DFT results

Calculations on hexagonal Mg$_{2}$TaAlB$_{8}$ (P6/mmm) with DFT-r2SCAN yield a magnetic moment per atom of 0.00 μB/atom.